First-principles data

B2 Cu5 O10 Sn1 [No. 14] by r2SCAN+U -> energy above the convex hull 22 meV/atom, mass density 5.55 g/cm³, formation energy E$_f$ calculated with spin–orbit coupling (SOC) -1.514 eV atom⁻¹
Mg2 N8 Si5 [No. 9] by r2SCAN (remark: signs depend on the cell's orientation) -> piezoelectric coefficient d$_{11}$ -0.3 pC/N, piezoelectric coefficient d$_{12}$ 0.7 pC/N, piezoelectric coefficient d$_{13}$ 0.6 pC/N, piezoelectric coefficient d$_{15}$ 0.3 pC/N, piezoelectric coefficient d$_{24}$ 1.4 pC/N, piezoelectric coefficient d$_{26}$ 0.2 pC/N
TlPuO3 [Fd-3m] by r2SCAN -> site-projected magnetic moment of Pu 2.87 Bohr magnetons, site-projected magnetic moment of O -0.11 Bohr magnetons
Ag1 Sc1 Zn2 [No. 216] by r2SCAN+SOC (remark: doubtful: it includes the strain energy of another functional's geometry) -> E$_f$ -0.27 eV atom⁻¹
KCmSiSe$_4$ [No. 4] by r2SCAN+rVV10 shifted to the HSE06 gap -> long-wavelength refractive index 2.36, electronic dielectric constant 5.55, refractive index n (λ = 589 nm) 2.49, optical birefringence (λ → ∞) 0.114, optical birefringence at 589 nm 0.152, Abbe value 13
Ir1 Si1 Y1 [No. 129] by r2SCAN -> unscreened plasma energy of the conduction electrons 3.07 eV, smallest principal value of unscreened ħω_p 2.88 eV, lowest plasmon energy ħω_pl 17.95 eV, opaque-surface solar absorptance α$_{sol}$ 51 %, daylight transmittance of a 10 nm film 31 %, energy width ΔE of the hyperbolic window 0.00 eV
M-neodymium niobate by r2SCAN -> electron Fröhlich coupling constant 3.10, stabilisation energy of the electron polaron 196 meV, effective mass of the electron polaron 2.5 mₑ, hole Fröhlich parameter α$_h$ 4.05, h⁺ polaron binding energy 261 meV, average ħω_LO 61 meV
C2 N3 Ti8 [No. 12] by r2SCAN -> NN Ti–N separation 2.07 Å, NN Ti–C separation 2.09 Å